Q: What does r²SCAN give for Sc6Fe2Cu (Immm)?
A: The atomic volume is 19.7 Å^3/atom.

Task: estimate the r2SCAN with the gap of G0W0@r2SCAN, with independent particles result for Tl2Ta3NbO11 (No. 15) (gap: G0W0, wavelength: 532, pitch: 239, height: 266).
Answer: film refractive index at 532 nm 2.50 and extinction coefficient κ of the film at a wavelength of 532 nm 0.00